Calculated properties

formula, symmetry, experiment, theory, incompressibility [GPa]
Li3SbS4, "Pmn2_1, No. 31", -, DFT-r2SCAN, 31
AgHgPd2Te2, "P4mm, No. 99", -, r2SCAN+rVV10, 83
PtAu, P4/mmm, -, DFT-PBE, 194
Na3OI, "Pm-3m, No. 221", -, MACE-MPA-0 (machine-learned potential), 34
LaCoSn, "Pnma, No. 62", -, DFT-PBE, 66
EuCr2SiB5, "Imm2, No. 44", -, DFT-PBE, 192
TiTaMo2, "P4mm, No. 99", -, MACE-MPA-0 (machine-learned potential), 209
hcp Cd, -, "bulk modulus = 46.7 GPa (298 K, isothermal)", DFT-PBEsol, 60